When the (10-10) surface of ZrTa2C3 (space group P-3m1) (8.3 Å film) is calculated with DFT (r2SCAN), the surface energy is 3.72 J/m².
We ran mBJ on calcite-type FeBO3 and found that its largest spin moment on one atom is 4.158 μB. As measured, it has an ordered moment of 4.7 μB (for Fe, 77 K).
We ran r2SCAN+U on Fe2GeO5 (space group C2/c) and found that its density is 5.44 g/cm³ and its energy above competing phases is 20 meV/atom.
When Al3CuPt (space group P3m1) is calculated with DFT-PBEsol, the lowest optical phonon at the zone centre (negative if imaginary) is 115.4 cm⁻¹, the resistivity from phonons at 300 K (in the basal plane) is 7.991 μΩ cm, the resistivity from phonons at 300 K (along c) is 10.33 μΩ cm, the electron-phonon coupling constant λ is 0.216 and the electrons' mean free path at 300 K is 19.88 nm.